Simulation summary

[DFT (PBE)] CoNaH4 (space group Cmcm): net moment = 0.00 μB per atom
[r2SCAN meta-GGA] Hf2SmCsO6 (space group Pmc21) (remark: 4f moments left out): net moment = 0.00 μB per atom
[r2SCAN+rVV10] GaSeBr (space group Pmn21): net moment = 0.00 μB per atom
[r2SCAN meta-GGA] Co2Y (space group I41/amd): net moment = 0.74 μB per atom [lab value: Co2Y (amorphous): saturation moment per atom = 1.07 μB (per Co atom, extrapolated to 0 K)]
[r2SCAN meta-GGA] Cu2Ca2P2H (space group P-6m2): net moment = 0.00 μB per atom
[r2SCAN meta-GGA] Y2CaSb2Te3 (space group I4/mmm): net moment = 0.00 μB per atom
[r2SCAN meta-GGA] Ir2Lu3 (space group R-3): net moment = 0.00 μB per atom
[DFT (PBEsol)] InHgMgY (space group F-43m): net moment = 0.00 μB per atom
[r2SCAN meta-GGA] NiMg2La (space group Cmcm): net moment = 0.00 μB per atom
[DFT (PBE)] rock-salt ErAs: net moment = 1.39 μB per atom
[r2SCAN+U] WNiF6 (space group R-3): net moment = 0.00 μB per atom
[r2SCAN meta-GGA] LaCo3 (space group R-3m): net moment = 0.96 μB per atom
[rev-vdW-DF2] PbBrCl3 (space group I4mm): net moment = 0.00 μB per atom
[r2SCAN+D4] AlO(OH) (space group Cmc21): net moment = 0.00 μB per atom
[r2SCAN+rVV10] SbAs7 (space group R3): net moment = 0.00 μB per atom
[HSE06 hybrid DFT] monoclinic LuKRb2F6: net moment = 0.00 μB per atom